HSE06 gives BiPdLa (space group F-43m) a calculated direct gap Eg^dir of 0.85 eV. r2SCAN+rVV10 predicts that Ca2S (space group R-3m) has a real part of the dielectric function at 633 nm of -3.4 and a dielectric loss factor ε″ at 633 nm wavelength of 2.4.